Simulation summary

* Sc2TaN3 (space group Pnma): r²SCAN reflectance dip wavelength 430 nm, R_min at the reflectivity dip 8 %